First-principles data

According to GFN1-xTB (tight binding), Mo1 S4 Ti1 (No. 187) (remark: doubtful: it relaxed to a cell whose proportions differ from the given one's by over 8%) has a wavenumber of the lowest-lying optical phonon at the Brillouin zone centre (negative if imaginary) of 17.47 cm-1.